When Ir2ZnSi in P4/mmm is calculated with r2SCAN, the real part of the dielectric constant at a wavelength of 633 nm is 1.7 and the imaginary permittivity ε″ at 633 nm is 13. When La2Rh4CuP3 in P-4m2 is calculated with r2SCAN, the real part of the dielectric constant at a wavelength of 633 nm is 0.86 and the imaginary permittivity ε″ at 633 nm is 20. We ran r2SCAN on MnHfN2 in No. 141 and found that its real part of the dielectric constant at a wavelength of 633 nm is 4.6 and its imaginary permittivity ε″ at 633 nm is 3.0. When CaY2Al in No. 123 is calculated with r2SCAN, the real part of the dielectric constant at a wavelength of 633 nm is -5.0 and the imaginary permittivity ε″ at 633 nm is 15. We ran r2SCAN on Sr5Rh2Zn5 in C2/m and found that its real part of the dielectric constant at a wavelength of 633 nm is -4.5 and its imaginary permittivity ε″ at 633 nm is 12. When LaCu2GaSi in No. 129 is calculated with r2SCAN, the real part of the dielectric constant at a wavelength of 633 nm is -0.98 and the imaginary permittivity ε″ at 633 nm is 15. When Ca2Ir2ZnGe3 in No. 8 is calculated with r2SCAN, the real part of the dielectric constant at a wavelength of 633 nm is -4.5 and the imaginary permittivity ε″ at 633 nm is 14. We ran r2SCAN on V2CoB2 in No. 127 and found that its real part of the dielectric constant at a wavelength of 633 nm is 4.0 and its imaginary permittivity ε″ at 633 nm is 26.